First-principles data

[r2SCAN+rVV10] amorphous Al39Si31Hf21Zr9 oxide (remark: a learned potential made the glass): minimum thermal conductivity at room temperature (Cahill-Pohl model) = 1.1 W/mK, high-temperature limit of the Cahill-Pohl minimum thermal conductivity = 1.3 W/mK, longitudinal sound velocity = 5.74 km/s, transverse sound speed cT = 3.20 km/s
[r²SCAN] wurtzite ZnO (space group P63mc), S on O's site next to Sn on Zn's site: charge-state transition level (+2/0) referenced to the VBM = 1.50 eV
[OFR2] VMoSb4 (space group Cm, monoclinic): V/N = 20.8 A^3/atom
[r²SCAN] CaLaCu2 (space group Amm2, orthorhombic): 400–700 nm absorption cross section per volume of a sphere in water in the small-particle limit = 32 μm²/μm³, 700–1350 nm absorption cross section per volume of a sphere in water in the small-particle limit = 5.4 μm²/μm³
[r²SCAN] Ba3CaSn2O9 (space group P-3m1): net spin magnetisation including spin-orbit coupling = 2.00 μB per formula unit
[rev-vdW-DF2] Pd2GeO6 (space group C2/m, monoclinic): formation energy from the elements = -0.91 eV per atom
[r²SCAN] MgCdSi2As4 (space group I-4, tetragonal): conduction-band effective mass = 0.23 m₀
[r²SCAN] Ti4NbRu3 (space group Pmmm, orthorhombic): formation energy from the elements = -0.58 eV per atom